DFT results

With SevenNet-l3i5 (machine-learned potential), we obtain for CdHgS2 (P3m1) a cell volume of 106.8 Å³, a number of atoms in the cell of 4 and a volume per atom of 26.70 Å³.